Simulation summary

Ga₂InYO₆ (space group Cm, monoclinic) | PBE | volume of the unit cell 255.6 Å³ | number of atoms in the cell 20
Zn₂Pt₃Fe (space group P4/mmm, tetragonal) | HSE06 | unit-cell volume 86.17 Å³ | number of atoms in the cell 6 | volume per atom 14.36 Å³
La2Ni2Zn (space group Immm) | r2SCAN+rVV10 | unit cell volume (10 atoms) 200.0 Å³
Nb₃Sb₂Te₅ (space group I-43m, cubic) | r2SCAN+D4 | volume of the conventional unit cell 958.0 Å³ | number of atoms in the cell 40 | volume per atom 23.95 Å³
BN (space group P-6m2) | r2SCAN+rVV10 | unit cell volume 35.11 Å³ | number of formula units Z 2
Sb₄TeS₂ (space group R-3m, rhombohedral) | optB88-vdW | unit-cell volume (hexagonal axes) 603.3 Å³ | number of formula units Z 3
Al₄NiCuRu₂ (space group P4mm, tetragonal) | HSE06 | conventional cell volume 103.0 Å³ | number of formula units Z 1
Fe₄BP (space group P4/mcc, tetragonal) | r2SCAN | volume of the conventional unit cell 124.6 Å³ | number of formula units Z 2
ordered Cd₀.₂₅Zn₀.₅Hg₀.₂₅Te (space group I-4, tetragonal) | HSEsol | unit cell volume 492.1 Å³ | number of atoms in the cell 16 | volume per atom 30.76 Å³
Rb2Al2SiGe (space group Amm2) | r2SCANh | unit cell volume 367.1 Å³ | number of formula units Z 2
GaTeH (space group P1, triclinic) | rVV10 | volume of the unit cell (6 atoms) 154.0 Å³
In₂Y₆O (space group P-3m1, trigonal) | r2SCAN | unit cell volume (Z = 1) 227.7 Å³
Li₂NaSbCl₆ (space group R3, rhombohedral) | r2SCAN | conventional cell volume (hexagonal axes) 699.3 Å³ | number of atoms in the cell 30 | volume per atom 23.31 Å³
Sn₂CuAuPt₄ (space group Amm2, orthorhombic) | PBEsol | unit cell volume 258.2 Å³ | number of atoms in the cell 16
SnGe (space group P6₃mc, hexagonal) | PET-OMat-S (machine-learned potential) | unit cell volume 120.3 Å³ | number of formula units Z 2
ordered Hg₀.₅Zn₀.₅Te (space group P-4m2, tetragonal) | PBEsol | volume of the conventional unit cell (4 atoms) 124.4 Å³
neptunium diboride (space group P6/mmm, hexagonal) | r2SCAN | unit cell volume 34.71 Å³ | number of formula units Z 1
Al₃GaN₄ (space group Pm, monoclinic) | r2SCAN | volume of the unit cell 85.18 Å³ | number of formula units Z 1
Mo2BC2 (space group Imm2) | optPBE-vdW | volume of the conventional unit cell 94.79 Å³ | number of atoms in the cell 10
RhNiCa₂N₂ (space group Pmmm, orthorhombic) | r2SCAN | unit cell volume 92.70 Å³ | number of formula units Z 1
AlSiB₃N₃Te (space group P-3, trigonal) | r2SCAN | cell volume V 302.4 Å³ | number of atoms in the cell 18 | volume per atom 16.80 Å³
ZrVTi2Si4 (space group Pmmm) | r2SCAN | unit-cell volume 119.5 Å³ | number of formula units Z 1 | volume per atom 14.94 Å³
P₂N₆H₁₀S (space group P2₁/c, monoclinic) | r2SCAN+rVV10 | cell volume 707.6 Å³ | number of atoms in the cell 76
ordered Mg₂Si₀.₂₅Ge₀.₇₅ (space group Pm-3m, cubic) | WC | unit cell volume 260.0 Å³ | number of atoms in the cell 12 | volume per atom 21.66 Å³